With PET-OMAD-S (machine-learned potential), we obtain for hcp elemental cadmium a lowest optical phonon at the zone centre (negative if imaginary) of 31.80 cm⁻¹.